Calculated properties

| Crystal | Symmetry | System | Theory | Remark | Result |
|---|---|---|---|---|---|
| In6WO12 | R-3 | F on O's site, site 18f at 0.02 0.18 0.88 | r2SCAN with HSE06 band edges | further charges may be stable | zero-phonon transition energy for hole capture by the q = 0 defect 3.49 eV; reorganisation energy λ for hole capture by a centre of charge 0 1.03 eV; average phonon energy ⟨ħω⟩ for hole trapping at a defect of charge 0 67 meV; lower limit of the Huang-Rhys parameter for hole capture at q = 0 15.5; classical hole capture barrier (q = 0) 1.46 eV; photoluminescence peak energy for radiative recombination of a valence-band hole with the defect in charge state 0 2.46 eV |
| calcium selenate (CaSeO₄) | I4₁/a | cobalt atom occupying a calcium lattice site | r2SCAN with HSE06 band edges | further charges may be stable | zero-phonon transition energy for hole capture by the q = -2 defect 4.14 eV; reorganisation energy λ for hole capture by a centre of charge -2 1.75 eV; average phonon energy ⟨ħω⟩ for hole trapping at a defect of charge -2 33 meV; lower limit of the Huang-Rhys parameter for hole capture at q = -2 53.3; classical hole capture barrier (q = -2) 0.82 eV; photoluminescence peak energy for radiative recombination of a valence-band hole with the defect in charge state -2 2.39 eV |
| 15R-zinc sulphide | - | iron atom occupying a zinc lattice site, 3a position with (x, y, z) = (0, 0, 0.27) | r2SCAN with HSE06 band edges | - | zero-phonon line energy E_ZPL for capture of an electron by the defect with charge +1 2.36 eV; lattice relaxation energy for electron capture by the +1 charge state 0.27 eV; ⟨ħω⟩ (e⁻ capture, initial q = +1) 33 meV; lower limit on the Huang–Rhys factor for electron capture by a center of charge +1 8.3; classical ΔEb for nonradiative electron capture at charge +1 3.99 eV; photoluminescence peak energy for radiative recombination of a conduction-band electron with the defect in charge state +1 2.08 eV |
| PrInO3 | Pnma | interstitial O | r2SCAN with HSE06 band edges | - | zero-phonon transition energy for hole capture by the q = -2 defect 2.17 eV; reorganisation energy λ for hole capture by a centre of charge -2 1.19 eV; average phonon energy ⟨ħω⟩ for hole trapping at a defect of charge -2 34 meV; lower limit of the Huang-Rhys parameter for hole capture at q = -2 35.3; classical hole capture barrier (q = -2) 0.20 eV; photoluminescence peak energy for radiative recombination of a valence-band hole with the defect in charge state -2 0.98 eV |
| Be₂PN₃ | Cmc2₁ | magnesium atom occupying a beryllium lattice site | r2SCAN with HSE06 band edges | further charges may be stable | zero-phonon line energy E_ZPL for capture of an electron by the defect with charge +1 5.99 eV; lattice relaxation energy for electron capture by the +1 charge state 0.73 eV; ⟨ħω⟩ (e⁻ capture, initial q = +1) 103 meV; lower limit on the Huang–Rhys factor for electron capture by a center of charge +1 7.1; classical ΔEb for nonradiative electron capture at charge +1 9.48 eV; photoluminescence peak energy for radiative recombination of a conduction-band electron with the defect in charge state +1 5.26 eV |
| Li₂MgBr₄ | Cmmm | manganese atom occupying a magnesium lattice site | r2SCAN with HSE06 band edges | - | zero-phonon line energy E_ZPL for capture of an electron by the defect with charge +1 4.69 eV; lattice relaxation energy for electron capture by the +1 charge state 0.90 eV; ⟨ħω⟩ (e⁻ capture, initial q = +1) 25 meV; lower limit on the Huang–Rhys factor for electron capture by a center of charge +1 35.6; classical ΔEb for nonradiative electron capture at charge +1 3.96 eV; photoluminescence peak energy for radiative recombination of a conduction-band electron with the defect in charge state +1 3.78 eV |
| lithium niobate-type magnesium metatitanate | - | oxygen interstitial | r2SCAN with HSE06 band edges | further charges may be stable | zero-phonon transition energy for hole capture by the q = -2 defect 2.75 eV; reorganisation energy λ for hole capture by a centre of charge -2 1.07 eV; average phonon energy ⟨ħω⟩ for hole trapping at a defect of charge -2 56 meV; lower limit of the Huang-Rhys parameter for hole capture at q = -2 18.9; classical hole capture barrier (q = -2) 0.66 eV; photoluminescence peak energy for radiative recombination of a valence-band hole with the defect in charge state -2 1.68 eV |
| Zn₄P₆ON₁₂ | I4̄3m | nitrogen interstitial | r2SCAN with HSE06 band edges | - | zero-phonon transition energy for hole capture by the q = -1 defect 3.18 eV; reorganisation energy λ for hole capture by a centre of charge -1 1.21 eV; average phonon energy ⟨ħω⟩ for hole trapping at a defect of charge -1 56 meV; classical hole capture barrier (q = -1) 0.80 eV; photoluminescence peak energy for radiative recombination of a valence-band hole with the defect in charge state -1 1.97 eV; spectral width of the emission at room temperature (h⁺ capture, initial q = -1) 0.69 eV |
| Si2Se3S | Cm | F on S's site | r2SCAN+rVV10 with HSE06 band edges | - | zero-phonon line energy E_ZPL for capture of an electron by the defect with charge +1 1.88 eV; classical ΔEb for nonradiative electron capture at charge +1 0.03 eV |
| SrLa₂S₂F₄ | I4/mmm | sulfur vacancy defect | r2SCAN with HSE06 band edges | further charges may be stable | zero-phonon transition energy for hole capture by the q = +1 defect 2.11 eV; reorganisation energy λ for hole capture by a centre of charge +1 0.66 eV; average phonon energy ⟨ħω⟩ for hole trapping at a defect of charge +1 28 meV; lower limit of the Huang-Rhys parameter for hole capture at q = +1 23.7; classical hole capture barrier (q = +1) 0.80 eV; photoluminescence peak energy for radiative recombination of a valence-band hole with the defect in charge state +1 1.45 eV |
| NaBaPdH₃ | P6₃/mmc | hydrogen vacancy defect | r2SCAN with HSE06 band edges | - | zero-phonon transition energy for hole capture by the q = 0 defect 1.32 eV; reorganisation energy λ for hole capture by a centre of charge 0 0.51 eV; average phonon energy ⟨ħω⟩ for hole trapping at a defect of charge 0 45 meV; lower limit of the Huang-Rhys parameter for hole capture at q = 0 11.2; classical hole capture barrier (q = 0) 0.32 eV; photoluminescence peak energy for radiative recombination of a valence-band hole with the defect in charge state 0 0.81 eV |
| Ba₂Si₅N₈ | Pmn2₁ | barium vacancy defect, 2a position with (x, y, z) = (0, 0.12, 0) | r2SCAN with HSE06 band edges | further charges may be stable | zero-phonon line energy E_ZPL for capture of an electron by the defect with charge -1 2.93 eV; lattice relaxation energy for electron capture by the -1 charge state 0.82 eV; ⟨ħω⟩ (e⁻ capture, initial q = -1) 76 meV; lower limit on the Huang–Rhys factor for electron capture by a center of charge -1 10.8; classical ΔEb for nonradiative electron capture at charge -1 1.37 eV; photoluminescence peak energy for radiative recombination of a conduction-band electron with the defect in charge state -1 2.12 eV |
| AgMg₂GaTe₄ | I4̄2m | gallium vacancy defect | r2SCAN+rVV10 with HSE06 band edges | - | zero-phonon line energy E_ZPL for capture of an electron by the defect with charge 0 1.25 eV; lattice relaxation energy for electron capture by the 0 charge state 1.11 eV; ⟨ħω⟩ (e⁻ capture, initial q = 0) 15 meV; lower limit on the Huang–Rhys factor for electron capture by a center of charge 0 76.5; classical ΔEb for nonradiative electron capture at charge 0 0.00 eV |
| BaMgO₂ | Cmcm | oxygen vacancy defect, 4a position with (x, y, z) = (0, 0, 0) | r2SCAN with HSE06 band edges | further charges may be stable | zero-phonon transition energy for hole capture by the q = +1 defect 2.38 eV; reorganisation energy λ for hole capture by a centre of charge +1 1.01 eV; average phonon energy ⟨ħω⟩ for hole trapping at a defect of charge +1 43 meV; lower limit of the Huang-Rhys parameter for hole capture at q = +1 23.4; classical hole capture barrier (q = +1) 0.46 eV; photoluminescence peak energy for radiative recombination of a valence-band hole with the defect in charge state +1 1.36 eV |
| Ge₃F₈ | P2₁/c | oxygen atom occupying a fluorine lattice site, Wyck. 4e, frac. coords [0.02, 0.56, 0.36] | r2SCAN+rVV10 with HSE06 band edges | - | zero-phonon line energy E_ZPL for capture of an electron by the defect with charge 0 3.50 eV; lattice relaxation energy for electron capture by the 0 charge state 1.70 eV; ⟨ħω⟩ (e⁻ capture, initial q = 0) 56 meV; classical ΔEb for nonradiative electron capture at charge 0 0.48 eV; photoluminescence peak energy for radiative recombination of a conduction-band electron with the defect in charge state 0 1.80 eV; PL FWHM (300 K, electron capture, initial charge 0) 0.81 eV |
| Y₅ScN₆ | C2/m | nitrogen vacancy defect, 8j site at (0.24, 0.34, 0.75) | r2SCAN with HSE06 band edges | further charges may be stable; Its formation energy is below zero at every Fermi level, so either the crystal takes up this defect in bulk, or a competing phase that would limit it isn't listed | zero-phonon line energy E_ZPL for capture of an electron by the defect with charge +3 0.68 eV; lattice relaxation energy for electron capture by the +3 charge state 0.50 eV; ⟨ħω⟩ (e⁻ capture, initial q = +3) 51 meV; lower limit on the Huang–Rhys factor for electron capture by a center of charge +3 9.9; classical ΔEb for nonradiative electron capture at charge +3 0.01 eV |
| Ag₄P₂S₇ | C2/c | chlorine atom occupying a sulfur lattice site, on the 8f position with (x, y, z) = (0.0, 0.37, 0.6) | r2SCAN with HSE06 band edges | - | zero-phonon line energy E_ZPL for capture of an electron by the defect with charge 0 1.53 eV; lattice relaxation energy for electron capture by the 0 charge state 0.93 eV; ⟨ħω⟩ (e⁻ capture, initial q = 0) 29 meV; lower limit on the Huang–Rhys factor for electron capture by a center of charge 0 32.4; classical ΔEb for nonradiative electron capture at charge 0 0.10 eV; photoluminescence peak energy for radiative recombination of a conduction-band electron with the defect in charge state 0 0.60 eV |
| BeSnAsP | I2₁2₁2₁ | hydrogen in an interstitial position | r2SCAN with HSE06 band edges | - | zero-phonon line energy E_ZPL for capture of an electron by the defect with charge 0 0.72 eV; lattice relaxation energy for electron capture by the 0 charge state 0.29 eV; ⟨ħω⟩ (e⁻ capture, initial q = 0) 76 meV; classical ΔEb for nonradiative electron capture at charge 0 0.16 eV; photoluminescence peak energy for radiative recombination of a conduction-band electron with the defect in charge state 0 0.43 eV; PL FWHM (300 K, electron capture, initial charge 0) 0.37 eV |
| Ba₂TiS₄ | P2₁/m | aluminum atom occupying a titanium lattice site | r2SCAN+rVV10 with HSE06 band edges | - | zero-phonon line energy E_ZPL for capture of an electron by the defect with charge 0 2.15 eV; lattice relaxation energy for electron capture by the 0 charge state 0.73 eV; ⟨ħω⟩ (e⁻ capture, initial q = 0) 32 meV; lower limit on the Huang–Rhys factor for electron capture by a center of charge 0 23.0; classical ΔEb for nonradiative electron capture at charge 0 0.69 eV; photoluminescence peak energy for radiative recombination of a conduction-band electron with the defect in charge state 0 1.42 eV |
| Bi₃InO₆ | R3̄ | indium interstitial | r2SCAN with HSE06 band edges | further charges may be stable | zero-phonon line energy E_ZPL for capture of an electron by the defect with charge +2 1.77 eV; lattice relaxation energy for electron capture by the +2 charge state 1.07 eV; ⟨ħω⟩ (e⁻ capture, initial q = +2) 23 meV; photoluminescence peak energy for radiative recombination of a conduction-band electron with the defect in charge state +2 0.71 eV; PL FWHM (300 K, electron capture, initial charge +2) 0.57 eV |
| rutile titania | - | fluorine atom occupying an oxygen lattice site | DD-RSH-CAM | further charges may be stable | zero-phonon transition energy for hole capture by the q = 0 defect 3.14 eV; reorganisation energy λ for hole capture by a centre of charge 0 1.16 eV; average phonon energy ⟨ħω⟩ for hole trapping at a defect of charge 0 82 meV; lower limit of the Huang-Rhys parameter for hole capture at q = 0 14.2; photoluminescence peak energy for radiative recombination of a valence-band hole with the defect in charge state 0 1.98 eV |
| CuAu-ordered GaAlN₂ | P4̄m2 | nitrogen-on-gallium antisite | r2SCAN with HSE06 band edges | - | zero-phonon transition energy for hole capture by the q = 0 defect 2.15 eV; reorganisation energy λ for hole capture by a centre of charge 0 1.27 eV; average phonon energy ⟨ħω⟩ for hole trapping at a defect of charge 0 36 meV; lower limit of the Huang-Rhys parameter for hole capture at q = 0 35.3; classical hole capture barrier (q = 0) 0.15 eV; photoluminescence peak energy for radiative recombination of a valence-band hole with the defect in charge state 0 0.88 eV |
| strontium metasilicate (SrSiO₃) | Pm3̄m | europium atom occupying a strontium lattice site | r2SCAN with HSE06 band edges | - | zero-phonon transition energy for hole capture by the q = 0 defect 3.31 eV; reorganisation energy λ for hole capture by a centre of charge 0 0.77 eV; average phonon energy ⟨ħω⟩ for hole trapping at a defect of charge 0 76 meV; lower limit of the Huang-Rhys parameter for hole capture at q = 0 10.1; classical hole capture barrier (q = 0) 2.11 eV; photoluminescence peak energy for radiative recombination of a valence-band hole with the defect in charge state 0 2.54 eV |
| tetradymite-type Bi₂TeSe₂ | - | tellurium vacancy defect | r2SCAN+rVV10 with HSE06 band edges | - | zero-phonon transition energy for hole capture by the q = 0 defect 0.67 eV; reorganisation energy λ for hole capture by a centre of charge 0 0.31 eV; average phonon energy ⟨ħω⟩ for hole trapping at a defect of charge 0 12 meV; lower limit of the Huang-Rhys parameter for hole capture at q = 0 26.4; classical hole capture barrier (q = 0) 0.10 eV; photoluminescence peak energy for radiative recombination of a valence-band hole with the defect in charge state 0 0.36 eV |